With r2SCAN, we obtain for PrZn3P3 (space group P63/mmc) an electrons per atom (filled shells, Pr 5d) of 2.1, an electrons per atom (filled shells, Zn 3d) of 10, a band centre from the valence band top (filled shells, Zn 3d) of -7.42 eV, an electrons per atom (filled shells, P 3p) of 4.5 and a band centre from the valence band top (filled shells, P 3p) of -3.01 eV.